Simulation summary

Ba2HoUO6 (I4/m) / r2SCAN+U / net moment without 4f moments 0.00 μB per formula unit
Dy3Ni13B2 (P6/mmm) / r2SCAN / net moment without 4f moments 0.00 μB per formula unit
HoFeGe2 (P2_1/m) / r2SCAN / net moment without 4f moments 0.00 μB per formula unit
Sr2Pb2DyCu3O8 (P4/mmm) / r2SCAN / net moment without 4f moments 0.00 μB per formula unit